| crystal | space group | case | functional | remark | electron work function [eV] |
|---|---|---|---|---|---|
| W4Mo | I4/m | (312) surface | r²SCAN | - | 4.24 |
| In4PAs2Sb | No. 121 | (100) facet, 12.3 Å film | HSE06 | doubtful | 4.57 |